First-principles data

| compound | space group | functional | result |
|---|---|---|---|
| Ru3Ni | P4/mmm | DFT-LDA | unit cell volume 49.72 Å³; number of formula units Z 1 |
| AuCuIn | F4̄3m | PET-OMat-S (machine-learned potential) | unit-cell volume 249.3 Å³; number of atoms in the cell 12 |
| InSn | P6̄m2 | r2SCAN meta-GGA | unit-cell volume 53.43 Å³; number of formula units Z 1 |
| BeAg₂PbTe₃Se | P1 | r2SCAN meta-GGA | volume of the unit cell 236.8 Å³; number of atoms in the cell 8 |
| Ca2PdZn3 | R-3m | HSEsol+SOC | unit cell volume (hexagonal axes, Z = 3) 344.4 Å³ |
| Na₂MnSnSe₄ | I4̄ | DFT (PBEsol) | cell volume 450.0 Å³; number of atoms in the cell 16; volume per atom 28.12 Å³ |
| Mg₂HfPb | P4/mmm | HSE06 hybrid DFT | volume of the unit cell (4 atoms) 86.95 Å³ |
| Mg₂PtZn | P4/mmm | DFT (PBEsol) | conventional cell volume (Z = 1) 64.86 Å³ |